Calculated properties

With r2SCAN+rVV10 with HSE06 band edges, we obtain for a vacant Sr site in ZnSr<sub>2</sub>P<sub>2</sub> (Cmc2<sub>1</sub>) (4a site (0, 0.03, 0), most favorable growth conditions for the defect) a ΔE<sub>f</sub>(q = +4) with the Fermi energy at the VBM of 2.42 eV, a ΔE<sub>f</sub>(q = +3) with the Fermi energy at the VBM of 2.46 eV, a ΔE<sub>f</sub>(q = +2) with the Fermi energy at the VBM of 2.31 eV, a ΔE<sub>f</sub>(q = +1) with the Fermi energy at the VBM of 2.93 eV, a ΔE<sub>f</sub>(q = 0) with the Fermi energy at the VBM of 3.07 eV and a ΔE<sub>f</sub>(q = -2) with the Fermi energy at the VBM of 3.32 eV. Calculations on a vacant Bi site in Bi<sub>4</sub>Ni<sub>4</sub>Hf<sub>3</sub> (I-42m) (crystallographic site 4e at (0, 0, 0.27), synthesis conditions most favoring the defect) with r2SCAN with HSE06 band edges (remark: further charges may be stable) yield a ΔE<sub>f</sub>(q = +3) with the Fermi energy at the VBM of 4.84 eV, a ΔE<sub>f</sub>(q = +2) with the Fermi energy at the VBM of 4.40 eV, a ΔE<sub>f</sub>(q = +1) with the Fermi energy at the VBM of 3.99 eV and a ΔE<sub>f</sub>(q = 0) with the Fermi energy at the VBM of 4.33 eV. Calculations on Pm on Ca's site in Ca2ZrO4 (Pbam) (in the growth that favours it most) with r2SCAN with HSE06 band edges (remark: further charges may be stable) yield a ΔE<sub>f</sub>(q = +1) with the Fermi energy at the VBM of -4.34 eV and a ΔE<sub>f</sub>(q = -1) with the Fermi energy at the VBM of 6.05 eV. Calculations on Sc on Mg's site in rutile MgF2 (P42/mnm) (in the growth that favours it most) with r2SCAN with HSE06 band edges yield a ΔE<sub>f</sub>(q = +1) with the Fermi energy at the VBM of -6.53 eV. With r2SCAN with HSE06 band edges, we obtain for interstitial H in CaBa<sub>2</sub>F<sub>6</sub> (Immm) (defect formation energy minimized over growth conditions) a ΔE<sub>f</sub>(q = +1) with the Fermi energy at the VBM of -3.62 eV, a ΔE<sub>f</sub>(q = 0) with the Fermi energy at the VBM of 3.02 eV and a ΔE<sub>f</sub>(q = -1) with the Fermi energy at the VBM of 7.84 eV. Calculations on antisite Sb on the S sublattice in monoclinic sodium antimony disulfide (defect formation energy minimized over growth conditions) with r2SCAN with HSE06 band edges yield a ΔE<sub>f</sub>(q = +3) with the Fermi energy at the VBM of 1.23 eV, a ΔE<sub>f</sub>(q = +2) with the Fermi energy at the VBM of 1.59 eV, a ΔE<sub>f</sub>(q = 0) with the Fermi energy at the VBM of 1.92 eV and a ΔE<sub>f</sub>(q = -1) with the Fermi energy at the VBM of 2.19 eV. Calculations on Zr on Y's site in rhombohedral YOF (R-3m) (in the growth that favours it most) with r2SCAN with HSE06 band edges yield a ΔE<sub>f</sub>(q = +1) with the Fermi energy at the VBM of -4.12 eV, a ΔE<sub>f</sub>(q = 0) with the Fermi energy at the VBM of 1.40 eV, a ΔE<sub>f</sub>(q = -1) with the Fermi energy at the VBM of 7.33 eV, a ΔE<sub>f</sub>(q = -2) with the Fermi energy at the VBM of 13.64 eV and a ΔE<sub>f</sub>(q = -3) with the Fermi energy at the VBM of 20.20 eV. With r2SCAN with HSE06 band edges, we obtain for antisite Sn on the Sr sublattice in SnSrS<sub>3</sub> (Pnma) (defect formation energy minimized over growth conditions) (remark: further charges may be stable) a ΔE<sub>f</sub>(q = +2) with the Fermi energy at the VBM of 0.56 eV, a ΔE<sub>f</sub>(q = +1) with the Fermi energy at the VBM of 0.36 eV and a ΔE<sub>f</sub>(q = 0) with the Fermi energy at the VBM of 0.27 eV. Calculations on a substitutional Cl impurity at the O site in silver metasilicate (P2<sub>1</sub>2<sub>1</sub>2<sub>1</sub>) (4a site (0.1, 0.94, 0.96), in equilibrium with the host's decomposition products) with r2SCAN with HSE06 band edges yield a ΔE<sub>f</sub>(q = +1) with the Fermi energy at the VBM of 1.48 eV, a ΔE<sub>f</sub>(q = 0) with the Fermi energy at the VBM of 3.40 eV and a ΔE<sub>f</sub>(q = -1) with the Fermi energy at the VBM of 5.89 eV. Calculations on N on O's site in MgBeO2 (Pna21) (site 4a at 0.11 0.15 0.43, in the growth that favours it most) with r2SCAN with HSE06 band edges yield a ΔE<sub>f</sub>(q = 0) with the Fermi energy at the VBM of 2.08 eV and a ΔE<sub>f</sub>(q = -1) with the Fermi energy at the VBM of 4.93 eV. With r2SCAN with HSE06 band edges, we obtain for a substitutional Cl impurity at the O site in AlSr<sub>2</sub>BaO<sub>4</sub>F (I4/mcm) (defect formation energy minimized over growth conditions) a ΔE<sub>f</sub>(q = +1) with the Fermi energy at the VBM of -1.49 eV. With r2SCAN with HSE06 band edges, we obtain for interstitial H in OsSbSe (P2<sub>1</sub>/c) (defect formation energy minimized over growth conditions) a ΔE<sub>f</sub>(q = +1) with the Fermi energy at the VBM of 0.60 eV, a ΔE<sub>f</sub>(q = 0) with the Fermi energy at the VBM of 1.93 eV and a ΔE<sub>f</sub>(q = -1) with the Fermi energy at the VBM of 3.28 eV. With r2SCAN with HSE06 band edges, we obtain for a substitutional C impurity at the O site in natrotantite (Ta<sub>4</sub>Na<sub>2</sub>O<sub>11</sub>) (crystallographic site 18e at (0.75, 0, 0.25), synthesis conditions most favoring the defect) a ΔE<sub>f</sub>(q = +4) with the Fermi energy at the VBM of -7.77 eV, a ΔE<sub>f</sub>(q = +3) with the Fermi energy at the VBM of -4.89 eV, a ΔE<sub>f</sub>(q = +2) with the Fermi energy at the VBM of -2.42 eV, a ΔE<sub>f</sub>(q = -1) with the Fermi energy at the VBM of 7.43 eV and a ΔE<sub>f</sub>(q = -2) with the Fermi energy at the VBM of 10.60 eV. Calculations on a substitutional P impurity at the O site in C-type yttrium oxide (defect formation energy minimized over growth conditions) with r2SCAN with HSE06 band edges (remark: further charges may be stable) yield a ΔE<sub>f</sub>(q = +3) with the Fermi energy at the VBM of -4.67 eV, a ΔE<sub>f</sub>(q = +2) with the Fermi energy at the VBM of -1.91 eV, a ΔE<sub>f</sub>(q = +1) with the Fermi energy at the VBM of 0.02 eV, a ΔE<sub>f</sub>(q = 0) with the Fermi energy at the VBM of 3.61 eV and a ΔE<sub>f</sub>(q = -1) with the Fermi energy at the VBM of 6.84 eV. Calculations on F on O's site in Ba3MgNb2O9 (P-3m1) (site 6i at 0.17 0.83 0.67, in the growth that favours it most) with r2SCAN with HSE06 band edges (remark: further charges may be stable) yield a ΔE<sub>f</sub>(q = +1) with the Fermi energy at the VBM of -3.19 eV. Calculations on a substitutional F impurity at the O site in hexagonal yttrium hydroxide (P6<sub>3</sub>/m) (defect formation energy minimized over growth conditions) with r2SCAN with HSE06 band edges yield a ΔE<sub>f</sub>(q = +1) with the Fermi energy at the VBM of -2.00 eV and a ΔE<sub>f</sub>(q = -1) with the Fermi energy at the VBM of 5.06 eV. Calculations on N on O's site in rhombohedral LaAlO3 (R-3c) (in the growth that favours it most) with r2SCAN with HSE06 band edges (remark: further charges may be stable) yield a ΔE<sub>f</sub>(q = +3) with the Fermi energy at the VBM of -1.41 eV, a ΔE<sub>f</sub>(q = 0) with the Fermi energy at the VBM of 2.05 eV and a ΔE<sub>f</sub>(q = -1) with the Fermi energy at the VBM of 4.09 eV. Calculations on Na vacancy in NaRhZrO4 (Imma) (in the growth that favours it most) with r2SCAN with HSE06 band edges (remark: further charges may be stable) yield a ΔE<sub>f</sub>(q = 0) with the Fermi energy at the VBM of 1.78 eV and a ΔE<sub>f</sub>(q = -1) with the Fermi energy at the VBM of 2.25 eV. With r2SCAN with HSE06 band edges, we obtain for a substitutional Dy impurity at the Zn site in cubic Ti<sub>3</sub>Zn<sub>2</sub>O<sub>8</sub> (defect formation energy minimized over growth conditions) (remark: further charges may be stable) a ΔE<sub>f</sub>(q = +1) with the Fermi energy at the VBM of -2.24 eV and a ΔE<sub>f</sub>(q = 0) with the Fermi energy at the VBM of 1.96 eV. Calculations on interstitial H in brownmillerite In<sub>2</sub>Sr<sub>2</sub>O<sub>5</sub> (defect formation energy minimized over growth conditions) with r2SCAN with HSE06 band edges yield a ΔE<sub>f</sub>(q = +1) with the Fermi energy at the VBM of -0.85 eV and a ΔE<sub>f</sub>(q = -1) with the Fermi energy at the VBM of 3.49 eV. With r2SCAN with HSE06 band edges, we obtain for a vacant Zn site in indium gallium zinc oxide (R3m) (defect formation energy minimized over growth conditions) (remark: further charges may be stable) a ΔE<sub>f</sub>(q = +3) with the Fermi energy at the VBM of 1.62 eV, a ΔE<sub>f</sub>(q = +2) with the Fermi energy at the VBM of 2.34 eV, a ΔE<sub>f</sub>(q = +1) with the Fermi energy at the VBM of 3.76 eV, a ΔE<sub>f</sub>(q = -1) with the Fermi energy at the VBM of 5.82 eV and a ΔE<sub>f</sub>(q = -2) with the Fermi energy at the VBM of 7.60 eV. Calculations on Se vacancy in Ba2SiSe4 (P21/m) (site 4f at 0.01 0.51 0.28, in the growth that favours it most) with r2SCAN+rVV10 with HSE06 band edges (remark: further charges may be stable) yield a ΔE<sub>f</sub>(q = +2) with the Fermi energy at the VBM of -0.60 eV, a ΔE<sub>f</sub>(q = +1) with the Fermi energy at the VBM of 0.26 eV and a ΔE<sub>f</sub>(q = 0) with the Fermi energy at the VBM of 1.30 eV. With r2SCAN with HSE06 band edges, we obtain for a substitutional F impurity at the O site in strontium metaborate (Pbcn) (defect on 8d at 0.09, 0.24, 0.59, under the growth conditions where it forms most easily) a ΔE<sub>f</sub>(q = +1) with the Fermi energy at the VBM of -2.51 eV, a ΔE<sub>f</sub>(q = 0) with the Fermi energy at the VBM of 2.63 eV and a ΔE<sub>f</sub>(q = -1) with the Fermi energy at the VBM of 7.15 eV. With r2SCAN with HSE06 band edges, we obtain for a substitutional As impurity at the Sb site in half-Heusler PtTmSb (defect formation energy minimized over growth conditions) a ΔE<sub>f</sub>(q = 0) with the Fermi energy at the VBM of 0.36 eV. Calculations on a substitutional Ge impurity at the B site in CoBO<sub>3</sub> (R-3c) (μ<sub>i</sub> fixed by the host's decomposition phases) with r2SCAN with HSE06 band edges yield a ΔE<sub>f</sub>(q = +1) with the Fermi energy at the VBM of 0.42 eV and a ΔE<sub>f</sub>(q = 0) with the Fermi energy at the VBM of 1.98 eV. With r2SCAN+rVV10 with HSE06 band edges, we obtain for a vacant Ba site in Mg<sub>2</sub>BaP<sub>2</sub> (P-3m1) (defect formation energy minimized over growth conditions) a ΔE<sub>f</sub>(q = -1) with the Fermi energy at the VBM of 3.02 eV and a ΔE<sub>f</sub>(q = -2) with the Fermi energy at the VBM of 3.62 eV. With r2SCAN with HSE06 band edges, we obtain for a substitutional Sb impurity at the Si site in Al<sub>2</sub>Fe<sub>3</sub>Si<sub>3</sub> (P-1) (most favourable growth environment for this defect, position 2i, (x, y, z) = (0.46, 0.59, 0.65)) a ΔE<sub>f</sub>(q = +1) with the Fermi energy at the VBM of 1.51 eV and a ΔE<sub>f</sub>(q = 0) with the Fermi energy at the VBM of 1.93 eV. Calculations on a vacant H site in C<sub>8</sub>H<sub>6</sub>Cl<sub>2</sub>O<sub>4</sub> (Pnma) (position 8d, fractional coordinates 0.05, 0.53, 0.73, host decomposition products as chemical reservoirs) with r2SCAN+rVV10 with HSE06 band edges (remark: further charges may be stable) yield a ΔE<sub>f</sub>(q = +1) with the Fermi energy at the VBM of 0.61 eV, a ΔE<sub>f</sub>(q = 0) with the Fermi energy at the VBM of -0.05 eV and a ΔE<sub>f</sub>(q = -1) with the Fermi energy at the VBM of 2.44 eV. Calculations on Ta on Y's site in M'-YTaO4 (P2/c) (in the growth that favours it most) with r2SCAN with HSE06 band edges yield a ΔE<sub>f</sub>(q = -4) with the Fermi energy at the VBM of 23.50 eV. With r2SCAN+rVV10 with HSE06 band edges, we obtain for a substitutional Co impurity at the Pb site in clausthalite (lead selenide) (defect formation energy minimized over growth conditions) a ΔE<sub>f</sub>(q = 0) with the Fermi energy at the VBM of 0.81 eV and a ΔE<sub>f</sub>(q = -1) with the Fermi energy at the VBM of 1.68 eV. Calculations on a substitutional Cr impurity at the Ni site in NiMgLa<sub>2</sub>O<sub>6</sub> (R-3) (defect formation energy minimized over growth conditions) with r2SCAN with HSE06 band edges (remark: Its formation energy is below zero at every Fermi level, so either the crystal takes up this defect in bulk, or a competing phase that would limit it isn't listed) yield a ΔE<sub>f</sub>(q = +2) with the Fermi energy at the VBM of -2.53 eV, a ΔE<sub>f</sub>(q = +1) with the Fermi energy at the VBM of -1.59 eV, a ΔE<sub>f</sub>(q = 0) with the Fermi energy at the VBM of -0.14 eV and a ΔE<sub>f</sub>(q = -1) with the Fermi energy at the VBM of 2.13 eV. With r2SCAN with HSE06 band edges, we obtain for Ca vacancy in CaZr2TeO8 (Cmmm) (in the growth that favours it most) (remark: further charges may be stable) a ΔE<sub>f</sub>(q = +2) with the Fermi energy at the VBM of 2.79 eV, a ΔE<sub>f</sub>(q = 0) with the Fermi energy at the VBM of 4.22 eV, a ΔE<sub>f</sub>(q = -1) with the Fermi energy at the VBM of 5.15 eV and a ΔE<sub>f</sub>(q = -2) with the Fermi energy at the VBM of 6.54 eV.